With r2SCAN, we obtain for Al₂MnCr₄ in No. 139 a unit-cell volume of 188.4 Å³ and a number of atoms in the cell of 14.

With LDA, we obtain for Pd₃Y₂In in No. 123 a volume of the conventional unit cell of 114.2 Å³, a number of formula units Z of 1 and a volume per atom of 19.04 Å³.

With HSE06, we obtain for alpha-Li₃Sb a volume of the unit cell (Z = 2) of 155.7 Å³ and a volume per atom of 19.46 Å³.

Calculations on Nb₂TaZr₂N₅ in No. 44 with SevenNet-0 (machine-learned potential) yield a unit cell volume (Z = 2) of 231.3 Å³.

Calculations on Sn2TeSe5S in Cm with rVV10 yield a unit cell volume (Z = 2) of 488.6 Å³ and a volume per atom of 27.14 Å³.

With r2SCAN+U, we obtain for W₂O₅ in No. 15 a unit cell volume of 329.6 Å³ and a number of atoms in the cell of 28.

With PET-MAD-S 1.6 (machine-learned potential), we obtain for Cu₄Zr₃Ge₂ in No. 189 a cell volume of 142.0 Å³, a number of atoms in the cell of 9 and a volume per atom of 15.77 Å³.

With HSE06, we obtain for Mg₃Li₂Si₂ in No. 160 a conventional cell volume (hexagonal axes, Z = 3) of 382.8 Å³.